{"compound": "W2N3", "space_group": "Cm", "system": "neutral W interstitial, 30-atom cell, W-rich", "method": "vdW-DF-cx", "remark": "doubtful: it includes the strain energy of another functional's geometry", "formation energy [eV]": 1.42}
{"compound": "Br1 Cl5 Rb2 V1", "space_group": "I4mm, No. 107", "system": "neutral interstitial vanadium, 36-atom supercell, referenced to the pure elements", "method": "r2SCAN+D3(BJ)", "remark": "doubtful: the run may have ended in a false, metastable or unconverged electronic or spin state", "formation energy [eV]": -3.45}
{"compound": "Ba2 Mo1 O5", "space_group": "Pna21, No. 33", "system": "neutral Ba vacancy (V_{Ba}), Wyckoff 4a, (x, y, z) = (0.02, 0.21, 0.0), Ba-rich chemical potentials", "method": "r2SCAN meta-GGA", "formation energy [eV]": 8.08}
{"compound": "Ag2 Bi1 K4 Sb1", "space_group": "Amm2, No. 38", "system": "neutral Bi vacancy (V_{Bi}), 32-atom supercell, referenced to the pure elements", "method": "HSE06 hybrid DFT", "remark": "doubtful: it includes the strain energy of another functional's geometry", "formation energy [eV]": 2.89}
{"compound": "S1 Sb1 Sc2", "space_group": "Pnma, No. 62", "system": "neutral S vacancy (V_{S}), sulfur-rich environment", "method": "r2SCAN meta-GGA", "formation energy [eV]": 4.88}
{"compound": "Ag1 Ba1 F6", "space_group": "P-1, No. 2", "system": "neutral F vacancy (V_{F}), Wyckoff position 2i (0.23, 0.33, 0.94), F-rich limit", "method": "r2SCAN meta-GGA", "formation energy [eV]": 0.96}
{"compound": "Cd1 Mg1 O4 Zn2", "space_group": "R3m, No. 160", "system": "neutral O vacancy (V_{O}) (next to 1 Cd and 3 Mg), 32-atom supercell, referenced to the pure elements", "method": "PBEsol+D3(BJ)", "remark": "doubtful: it includes the strain energy of another functional's geometry", "formation energy [eV]": 5.10}
{"compound": "BaPdRhGe2", "space_group": "I-4m2", "system": "neutral H interstitial, 25-atom cell, from the pure elements", "method": "PET-OMAD-S (machine-learned potential)", "remark": "doubtful: it relaxed to a cell whose proportions differ from the given one's by over 8%", "formation energy [eV]": 0.14}
{"compound": "VMoO2", "space_group": "Pc", "system": "neutral O vacancy, site 2a at 0.16 0.24 0.38, O-rich", "method": "r2SCAN+U", "formation energy [eV]": 5.38}
{"compound": "Ge1 Nb3 S6", "space_group": "P63/mcm, No. 193", "system": "neutral Ge vacancy (V_{Ge}), germanium-rich environment", "method": "r2SCAN meta-GGA", "formation energy [eV]": 0.37}
{"compound": "Al1 Ru1 Zr1", "space_group": "P31m, No. 157", "system": "neutral Zr-on-Al antisite (Zr_{Al}), 27-atom supercell, referenced to the pure elements", "method": "HSE06 hybrid DFT", "remark": "doubtful: it includes the strain energy of another functional's geometry", "formation energy [eV]": 1.00}
{"compound": "MgRh4Al3", "space_group": "P4/mmm", "system": "neutral Rh-on-Al antisite (site 2 of 3), 32-atom cell, from the pure elements", "method": "r2SCAN+SOC", "formation energy [eV]": 3.49}